Simulation summary

Within DD-RSH-CAM, hydrogen in an interstitial position (H_i) in monoclinic barium hafnium oxide Ba2Hf3O8 in #12 is found to have a (+1/-1) charge transition level above the VBM of 5.05 eV and a (+1/-1) charge transition level below the CBM of 2.21 eV.